Simulation summary

According to r2SCAN shifted to the HSE06 gap, monoclinic RbTl2ScF6 (space group P21/c) has a refractive index at 589 nm (along b) of 1.68, a refractive index at 589 nm (at 18° from c) of 1.69 and a refractive index at 589 nm (at 16° from a) of 1.70.

At the r2SCAN+rVV10 level, monoclinic Tl2ScPaSe4 (space group P2/m) shows a mean Bader charge (Tl) of 0.54 e, a mean Bader charge (Sc) of 1.73 e, a mean Bader charge (Pa) of 1.91 e and a mean Bader charge (Se) of -1.18 e.

According to r2SCAN, ScAu2Zn (space group Fm-3m) has a bulk modulus of 122 GPa.

At the r2SCAN level, Ca4SbPO (space group I4mm) (remark: without LO-TO splitting) shows a top optical phonon of 394 cm⁻¹.

At the r2SCAN level, orthorhombic Ag6Au5Sn (space group Immm) shows a permittivity at 633 nm (ε1) of -19 and a permittivity at 633 nm (ε2) of 8.9.

According to LDA, a sheet of InSbTe3 (space group P2/m) (1 layer) has a cleavage energy of 0.31 J/m².

According to HSE06, InGaP2 (112) [zincblende (110)] on top of CuInS2 (110), fit 2 (remark: not checked against measurements) has a valence offset (film less substrate) of 0.12 eV and a conduction offset (film less substrate) of 0.73 eV.

At the r2SCAN level, Y4MgAgZn2 (space group R-3m) shows a plasma frequency of 2.93 eV, a rms Fermi velocity of 3.42 ×10⁵ m/s, a resistivity times mean free path of 21.0 ×10⁻¹⁶ Ω m², a lowest plasma frequency of 2.84 eV, a highest plasma frequency of 3.11 eV and a resistivity times mean free path along best axis of 18.4 ×10⁻¹⁶ Ω m².

At the rev-vdW-DF2 level, rhombohedral HfZrSnS6 (space group R-3) shows a mean electron mass of 0.53 electron masses.

According to PBE0, the B-N pair (B_N–N_B) in h-BN has a transition level above valence band (+1/0) of 0.81 eV and a transition level above valence band (0/-2) of 3.46 eV.

According to r2SCAN, with independent particles, rhombohedral Sr3CaSi8 (space group R32) has a film's extinction coefficient k at 193 nm of 2.15 and a film's refractive index n at 193 nm of 0.96.

According to r2SCAN, orthorhombic W3Al (space group Cmcm) has a states at the Fermi level of 0.25 per eV per atom.

At the r2SCAN+rVV10 level, orthorhombic Ba2ZnSnS5 (space group Cmc21) shows a mean Bader charge (Ba) of 1.49 e, a mean Bader charge (Zn) of 0.92 e, a mean Bader charge (Sn) of 1.67 e and a mean Bader charge (S) of -1.11 e.

At the r2SCAN level, the tetragonal NbV2Si(2 1 1) surface (space group P42/mmc) shows a surface energy of 2.29 J/m².

According to GW (G₀W₀@HSE06), zinc-blende CdS (+1.5% uniaxial deformation along [111], cell otherwise fixed) has a calculated smallest direct gap of 2.433 eV. Measurements on unstrained CdS (zincblende, F-43m) find a band gap of 2.4 eV (300 K, direct).

At the r2SCAN level, CaRh6Sb4 (space group P-6m2) shows a permittivity at 633 nm (ε1) of 6.2 and a permittivity at 633 nm (ε2) of 19.

According to r2SCAN with HSE06 band edges, a S-on-O substitution in α-TeO2 (optimal growth conditions for forming the defect) (remark: further charges may be stable) has a formation energy with Fermi level at valence band top (charge +4) of -3.30 eV, a formation energy with Fermi level at valence band top (charge +2) of -0.44 eV, a formation energy with Fermi level at valence band top (charge 0) of 2.21 eV, a formation energy with Fermi level at valence band top (charge -1) of 6.03 eV and a formation energy with Fermi level at valence band top (charge -2) of 8.71 eV.

According to r2SCAN with HSE06 band edges, La on Ca's site in CaCuN (space group P42/mmc) (in the growth that favours it most) (remark: further charges may be stable) has a formation energy with Fermi level in mid gap of 0.20 eV.

According to r2SCAN+rVV10, MgO (100)/BeS (100) has a work of separation of 1.32 J/m², a shortest distance across of 1.57 Å and an interface dipole of -2.28 eV.

According to r2SCAN+rVV10, SrLa4Se5 (space group I4/mmm) has an interband ε2 (0.5 eV) of 36, an interband ε2 (0.75 eV) of 8.3, an interband ε2 (1 eV) of 4.9, an interband ε2 (1.25 eV) of 2.2, an interband ε2 (1.5 eV) of 1.6 and an interband ε2 (2 eV) of 2.3.

According to r2SCAN+rVV10, Y6RuTe2 (space group P-62m) has an electrons per atom (filled shells, Te 5p) of 4.4 and a band centre from the Fermi level (filled shells, Te 5p) of -4.40 eV.

According to HSE06, WMo2Se2S4 (space group P3m1) has a calculated band gap of 0.98 eV.

According to HSE06 + SOC, holes in Ba2HfZrS6 (space group Fm-3m) has a highest power factor over relaxation time (300 K) of 24 ×10¹⁰ W/(m K² s), a highest power factor over relaxation time (600 K) of 56 ×10¹⁰ W/(m K² s) and a highest power factor over relaxation time (900 K) of 86 ×10¹⁰ W/(m K² s).

At the r2SCAN+rVV10 level, orthorhombic Na3Sr2YbSb2As (space group Amm2) shows a quadrupole coupling size (Sb) of 15.3 MHz, a highest NQR line (Sb) of 4.13 MHz, a field gradient Vzz (As) of -3.32 ×10²¹ V/m², a field gradient's asymmetry (As) of 0.63, a quadrupole coupling size (As) of 25.0 MHz and a highest NQR line (As) of 13.3 MHz.

According to r2SCAN+rVV10, C22H18Ag4N4O8 (space group P-1) has an electron mass (along a) of 4.0 m_e.

At the r2SCAN level, tetragonal RhPdPtCu (space group P4mm) shows a states at the Fermi level per eV per atom of its element (Rh 4d) of 1.01, a states at the Fermi level per eV per atom of its element (Pd 4d) of 0.46, a states at the Fermi level per eV per atom of its element (Pt 5d) of 0.46 and a states at the Fermi level per eV per atom of its element (Cu 3d) of 0.20.

According to r2SCAN, rhombohedral Zr2WAl3 (space group R-3m) has a colour CIELAB (L*) of 75, a colour CIELAB (a*) of 5, a colour CIELAB (b*) of 0.00 and a colour CIELAB (C*) of 5.

According to r2SCAN, orthorhombic LaPtAg2 (space group Cmcm) has a unscreened plasma energy of free electrons of 3.76 eV, a least unscreened plasma energy over polarisations of 2.28 eV, a lowest plasmon of 8.19 eV, a plasmonic quality −ε1/ε2 at 633 nm of 0.09, a sunlight absorbed by an opaque piece of 45 % and a daylight through a 10 nm film of 30 %.

At the r2SCAN level, orthorhombic Ni2FeO4 (space group Cmmm) shows a shear modulus of 75 GPa and a Young's modulus of 193 GPa.

At the LDA level, rhombohedral Au2SnSb (space group R-3m) shows a density of states within about 0.2 eV of the Fermi level of 0.449 states/eV per atom and a mean Fermi velocity of 10.25 10⁵ m/s.

According to r2SCAN, ZrSn2O6 (space group Pmn21) has an energy of formation of -2.47 eV per atom.

At the HSE06 level, monoclinic TlPdF4 (space group C2/c) shows a calculated band gap of 1.86 eV.